Task: estimate the r2SCAN+rVV10 result for cubic Ge(111) deposited on chalcopyrite CaGeN<sub>2</sub>(110), coincidence cell 2.
Answer: work of interfacial separation 1.66 J m-2, smallest cross-interface atomic separation 1.88 Å and interfacial dipole 1.81 eV

Task: estimate the r2SCAN+rVV10 result for MAX-phase Ti<sub>2</sub>GaN(0001) deposited on face-centered cubic Ag(111), coincidence cell 2.
Answer: work of interfacial separation 3.28 J m-2, smallest cross-interface atomic separation 2.62 Å and work function of Ti<sub>2</sub>GaN minus that of Ag 0.381 eV

Q: What does r2SCAN+rVV10 give for P2/c ScTaO4(11-1) on C2/c BiO2(11-1)?
A: The work of interfacial separation is 0.79 J m-2, the smallest cross-interface atomic separation is 1.93 Å and the interfacial dipole is 0.84 eV.

Q: What does r2SCAN+rVV10 give for Ag(001) on Hf-ended SrHfO<sub>3</sub>(010) (remark: this method failed a lab check: a work of adhesion's change between two substrates)?
A: The work of separation (WoS) is 1.00 J m-2, the adhesion work (no more than twice the surface energy of the metal) is 1.00 J m-2 and the equilibrium wetting angle θ<sub>eq</sub> is 103 deg.

Task: estimate the r2SCAN+rVV10 result for Fm-3m PbTe(110) on I-42d CuInS2(110).
Answer: work of interfacial separation 0.563 J m-2, smallest cross-interface atomic separation 2.85 Å and interfacial dipole -0.928 eV

Q: What does r2SCAN+rVV10 give for tetragonal W<sub>5</sub>Si<sub>3</sub>(100) deposited on tetragonal CuAl<sub>2</sub>(101)?
A: The work of interfacial separation is 3.18 J m-2, the smallest cross-interface atomic separation is 2.22 Å and the work function of W<sub>5</sub>Si<sub>3</sub> minus that of CuAl<sub>2</sub> is -0.282 eV.

Q: What does r2SCAN+rVV10 give for bcc V(100) deposited on monoclinic ZrO<sub>2</sub>(110) (remark: this method failed a lab check: work of separation)?
A: The work of interfacial separation is 2.21 J m-2.

Q: What does r2SCAN+rVV10 give for Fm-3m Ag(110) on F-43m LiZnP(110), fit 2 (remark: this method failed a lab check: work of separation)?
A: The work of interfacial separation is 1.13 J m-2.

Task: estimate the r2SCAN+rVV10 result for hexagonal V<sub>2</sub>AlC(0001) deposited on tetragonal AgTaF<sub>6</sub>(001) (remark: this method failed a lab check: work of separation).
Answer: work of interfacial separation 1.57 J m-2

Task: estimate the r2SCAN+rVV10 result for cubic CaO(100) deposited on hexagonal GaN(11-20).
Answer: work of separation (WoS) 0.88 J m-2, min. cross-interface atomic distance 1.97 Å and interfacial dipole -2.12 eV

Q: What does r2SCAN+rVV10 give for cubic InAs(111)A deposited on hexagonal WSe<sub>2</sub>(0001)?
A: The work of interfacial separation is 0.343 J m-2, the smallest cross-interface atomic separation is 3.40 Å and the interfacial dipole is 0.147 eV.

Q: What does r2SCAN+rVV10 give for Rh(111) on Y<sub>2</sub>SiO<sub>5</sub>(−111) (remark: this method failed a lab check: a work of adhesion's change between two substrates)?
A: The work of separation (WoS) is 1.30 J m-2, the adhesion work (no more than twice the surface energy of the metal) is 1.30 J m-2 and the equilibrium wetting angle θ<sub>eq</sub> is 121 deg.

Q: What does r2SCAN+rVV10 give for I4/mmm SrO2(001) on Cmcm CsCuO(100)?
A: The work of interfacial separation is 0.58 J m-2, the smallest cross-interface atomic separation is 2.76 Å and the interfacial dipole is 1.08 eV.

Q: What does r2SCAN+rVV10 give for P63/mcm Zr5Si3(10-10) on Pmc21 InGaN2(010) [wurtzite (10-10)] (remark: this method failed a lab check: work of separation)?
A: The work of interfacial separation is 3.04 J m-2.

Task: estimate the r2SCAN+rVV10 result for cementite-type Cr<sub>3</sub>C(010) deposited on cubic CaF<sub>2</sub>(111) (remark: this method failed a lab check: work of separation).
Answer: work of interfacial separation 1.36 J m-2

Task: estimate the r2SCAN+rVV10 result for cubic NaCl(100) deposited on cubic Cu<sub>3</sub>NbSe<sub>4</sub>(110), coincidence cell 3.
Answer: work of interfacial separation 0.380 J m-2, smallest cross-interface atomic separation 2.27 Å and interfacial dipole -1.33 eV